First-principles data

Task: estimate the r²SCAN result for rhombohedral Al₃As₄Ga₂Sb (R3m, No. 160).
Answer: unit cell volume (hexagonal axes) 722.8 Å³ and number of formula units Z 3

Q: What does r2SCAN+D3(BJ) give for InTe (C2/m)?
A: The conventional cell volume (24 atoms) is 856.9 Å³.

Q: What does GGA-PBEsol give for orthorhombic AsCaMn₂N (Cmcm, No. 63) (remark: not the ground state)?
A: The unit cell volume (Z = 4) is 266.7 Å³.

Task: estimate the GGA-PBEsol result for tetragonal O₆Sr₂TiZr (P4/mmm, No. 123).
Answer: cell volume V 129.9 Å³, number of formula units Z 1 and volume per atom 12.99 Å³